- Zr6CuIn2 (P-62m): r2SCAN meta-GGA NN Zr–Cu separation 2.68 Å, NN Zr–In separation 3.04 Å
- tetragonal BaH(OH) (P4/nmm): r2SCAN meta-GGA NN O–H separation 0.97 Å, NN H–H separation 2.45 Å, NN Ba–O separation 2.66 Å